Computed values

AlLi$_3$P$_2$ (Ibam, no. 72) by PET-OMAD-S (machine-learned potential) -> unit-cell volume 383.4 Å³, number of atoms in the cell 24, volume per atom 15.98 Å³
Ga$_2$TeSe$_2$ (P1, no. 1) by SevenNet-l3i5+D3(BJ) (machine-learned potential) -> unit-cell volume 268.0 Å³, number of formula units Z 2
PbSe (lead monoselenide) (Cmcm, no. 63) by r2SCAN+rVV10 -> unit-cell volume (8 atoms) 227.2 Å³
Cd2AlNO2 (Cmc21) by r²SCAN -> unit-cell volume 332.0 Å³, number of formula units Z 4
Ni$_2$SrSi$_2$ (I4/mmm, no. 139) by GGA-PBEsol -> unit-cell volume 161.4 Å³, number of atoms in the cell 10
rock-salt CsCl (Fm-3m) by WC -> unit-cell volume (8 atoms) 316.0 Å³, volume per atom 39.50 Å³
HfXe$_{15}$N$_{16}$H$_{16}$O$_{48}$F$_{32}$ (Cm, no. 8) by r2SCAN+D4 -> unit-cell volume (Z = 2) 3748 Å³, volume per atom 14.64 Å³
face-centered cubic palladium by CHGNet 0.3.0 (machine-learned potential) -> unit-cell volume 61.78 Å³, number of atoms in the cell 4, volume per atom 15.44 Å³
VS (vanadium(II) sulfide) (P-6m2, no. 187) by r2SCAN-L -> unit-cell volume 26.53 Å³, number of formula units Z 1, volume per atom 13.27 Å³
D022 Pd$_3$Nb by GGA-PBEsol -> unit-cell volume 120.0 Å³, number of formula units Z 2, volume per atom 15.00 Å³
monoclinic dibarium titanate by HSE -> unit-cell volume (Z = 4) 498.7 Å³
Er2NiSb2 (R3m) by GGA-PBEsol -> unit-cell volume (hexagonal axes) 350.4 Å³, number of atoms in the cell 15, volume per atom 23.36 Å³